We ran PBE on body-centered cubic Nb and found that its unit cell volume (2 atoms) is 36.38 Å³.
When the indium aluminum oxide InAlO3 [No. 161] is calculated with PBE, the unit cell volume (hexagonal axes, 30 atoms) is 316.2 Å³.